First-principles data

Calculations on Pnma Ru4Si3(001) on P63mc AlN(11-20), fit 2 with r2SCAN+rVV10 (remark: this method failed a lab check: work of separation) yield a separation work of 2.20 J/m^2.
With r2SCAN+rVV10, we obtain for Cmcm ZrSi(010) on Fm-3m Rh2P(110) a separation work of 3.33 J/m^2, a minimum atom–atom distance between film and substrate of 2.25 Å and an interfacial contact potential of -0.33 eV.